rock-salt zirconium carbide (Fm-3m, no. 225)
functional: r2SCAN meta-GGA
volume of the unit cell: 104.6 Å³
number of formula units Z: 4

BaSrTi2O6 (Amm2)
functional: MACE-MPA-0 (machine-learned potential)
cell volume (20 atoms): 257.7 Å³